Simulation summary

r2SCAN meta-GGA gives LaCd$_3$As$_3$ (Cmcm) a cell volume V of 739.2 Å³ and a number of formula units Z of 4.
r2SCAN meta-GGA predicts that TiGe$_2$SiO$_8$ (Cmmm) has a unit cell volume of 221.4 Å³ and a number of atoms in the cell of 24.
r2SCAN meta-GGA predicts that CoNi$_2$Ag (R$\bar{3}$m) has a volume of the unit cell (hexagonal axes) of 148.2 Å³ and a number of atoms in the cell of 12.
r2SCAN meta-GGA gives Ti3Si3Mo2Ru4 (I4/mmm) a unit cell volume of 329.9 Å³ and a number of formula units Z of 2.